r2SCAN meta-GGA gives URhPtGaGe (P4/nmm) a unit cell volume of 182.2 Å³, a number of formula units Z of 2 and a volume per atom of 18.22 Å³.
PET-MAD-S 1.6 (machine-learned potential) predicts that BaSrMgWO6 (F-43m) has a unit cell volume of 514.5 Å³ and a number of formula units Z of 4.
DFT (PBEsol) gives ZrWSi (P-62m) a unit-cell volume (Z = 3) of 148.1 Å³ and a volume per atom of 16.46 Å³.
PET-OMat-S+D3(BJ) (machine-learned potential) predicts that InAl2Te3 (C2/m) has a volume of the conventional unit cell (24 atoms) of 762.5 Å³.
r2SCAN meta-GGA gives TaAu4 (I4/mmm) a conventional cell volume (Z = 2) of 174.6 Å³.
HSE06 hybrid DFT predicts that Na4K2I5Cl (C2/m) has a unit-cell volume of 856.8 Å³, a number of formula units Z of 2 and a volume per atom of 35.70 Å³.
r2SCAN meta-GGA gives AcRhPuO6 (P312) a unit cell volume of 135.9 Å³ and a number of atoms in the cell of 9.
r2SCAN+rVV10 predicts that Ba2HfNbTe6 (P-1) has a unit-cell volume of 1357 Å³, a number of atoms in the cell of 40 and a volume per atom of 33.93 Å³.
r2SCAN+U gives Cs3Co2O5 (Cm) a unit cell volume of 482.4 Å³ and a number of atoms in the cell of 20.
r2SCAN+rVV10 predicts that Ba3Ca2Cl9 (I-4m2) has a unit-cell volume (28 atoms) of 867.7 Å³ and a volume per atom of 30.99 Å³.
DFT (PBEsol) gives Pb2BiNbO6 (P4/mmm) a conventional cell volume of 149.8 Å³, a number of formula units Z of 1 and a volume per atom of 14.98 Å³.
DFT (PBEsol) gives strontium dioxide (C2/c) a cell volume (Z = 4) of 176.9 Å³.
GFN1-xTB (tight binding) gives diamond-cubic Ge (Fd-3m) a unit cell volume (8 atoms) of 195.2 Å³ and a volume per atom of 24.40 Å³.
r2SCAN+rVV10 predicts that TcSO6F (P2_1/c) has a volume of the conventional unit cell of 472.3 Å³ and a number of formula units Z of 4.
r2SCAN meta-GGA predicts that ordered CaIn0.5Al0.5 (Amm2) has a unit cell volume (8 atoms) of 229.7 Å³.
r2SCAN-L predicts that MoAl (Cmcm) has a unit-cell volume of 121.1 Å³ and a number of atoms in the cell of 8.